[r²SCAN+rVV10 with HSE06 band edges] Bi2TeS2 in R3m, Fe on Bi's site, site 3a at 0 0 0: ZPL (h⁺ capture at q = -1) = 0.88 eV, lattice reorganization energy λ (h⁺ capture, initial q = -1) = 0.17 eV, average phonon energy for hole capture in charge state -1 = 21 meV, lower limit of the Huang-Rhys parameter for hole capture at q = -1 = 8.3, classical hole capture barrier from the configuration coordinate diagram (initial charge -1) = 0.74 eV, emission maximum assuming radiative hole capture by a center of charge -1 = 0.71 eV
[r²SCAN with HSE06 band edges] BaGeO9Si3 in P-6c2, vacancy on the Ba sublattice (V(Ba)) (remark: further charges may be stable): ZPL (e⁻ capture at q = -1) = 4.09 eV, E_rel (e⁻ capture at q = -1) = 1.43 eV, mean phonon energy ħω for electron capture at q = -1 = 81 meV, lower-bound Huang-Rhys factor for capture of an electron by the defect with charge -1 = 17.6, classical electron capture barrier for charge state -1 = 1.24 eV, free-to-bound emission peak (radiative electron capture, initial q = -1) = 2.66 eV
[r²SCAN with HSE06 band edges] BaKO7Si2Y in P21/c, Zr on the Y site (Zr(Y)): ZPL (h⁺ capture at q = 0) = 5.66 eV, average phonon energy for hole capture in charge state 0 = 76 meV, emission maximum assuming radiative hole capture by a center of charge 0 = 4.36 eV
[r²SCAN with HSE06 band edges] CaO8TeZr2 in Cmmm, Te-on-Zr antisite defect (Te(Zr)) (remark: further charges may be stable): ZPL (e⁻ capture at q = +1) = 2.18 eV, E_rel (e⁻ capture at q = +1) = 1.11 eV, mean phonon energy ħω for electron capture at q = +1 = 64 meV, lower-bound Huang-Rhys factor for capture of an electron by the defect with charge +1 = 17.3, classical electron capture barrier for charge state +1 = 0.25 eV, free-to-bound emission peak (radiative electron capture, initial q = +1) = 1.06 eV
[r²SCAN+rVV10 with HSE06 band edges] antifluorite K2Te, vacancy on the Te sublattice (V(Te)) (remark: further charges may be stable): ZPL (e⁻ capture at q = +2) = 2.10 eV, E_rel (e⁻ capture at q = +2) = 0.60 eV, mean phonon energy ħω for electron capture at q = +2 = 11 meV, lower-bound Huang-Rhys factor for capture of an electron by the defect with charge +2 = 57.0, classical electron capture barrier for charge state +2 = 0.94 eV, free-to-bound emission peak (radiative electron capture, initial q = +2) = 1.50 eV
[r²SCAN with HSE06 band edges] C2N2S2Sr in C2/c, S-on-N antisite defect (S(N)): ZPL (e⁻ capture at q = +1) = 2.70 eV, mean phonon energy ħω for electron capture at q = +1 = 35 meV, free-to-bound emission peak (radiative electron capture, initial q = +1) = 1.77 eV
[r²SCAN+rVV10 with HSE06 band edges] anti-K2NiF4-type Ca4OSb2, Fe on the Ca site (Fe(Ca)), site 4c at 0 0.5 0: ZPL (h⁺ capture at q = -1) = 1.23 eV, lattice reorganization energy λ (h⁺ capture, initial q = -1) = 0.42 eV, average phonon energy for hole capture in charge state -1 = 34 meV, lower limit of the Huang-Rhys parameter for hole capture at q = -1 = 12.5, classical hole capture barrier from the configuration coordinate diagram (initial charge -1) = 0.39 eV, emission maximum assuming radiative hole capture by a center of charge -1 = 0.81 eV
[r²SCAN with HSE06 band edges] ilmenite MgO3Sn, N on the O site (N(O)): ZPL (h⁺ capture at q = -1) = 2.84 eV, lattice reorganization energy λ (h⁺ capture, initial q = -1) = 1.03 eV, average phonon energy for hole capture in charge state -1 = 57 meV, lower limit of the Huang-Rhys parameter for hole capture at q = -1 = 18.0, classical hole capture barrier from the configuration coordinate diagram (initial charge -1) = 0.80 eV, emission maximum assuming radiative hole capture by a center of charge -1 = 1.81 eV